DFT-r2SCAN predicts that Cu₂Zr₈AsP (P4/m) (2:2 superlattice) has a cell volume per atom of 19.2 A^3/atom.
MACE-MPA-0 (machine-learned potential) predicts that In₈Y₃Ca (R3m) has a cell volume per atom of 25.8 A^3/atom.